Computed values

RbGd₂AgS₄ (space group Cmcm) by r2SCAN+rVV10 => cell volume V 792.0 Å³, number of atoms in the cell 32, volume per atom 24.75 Å³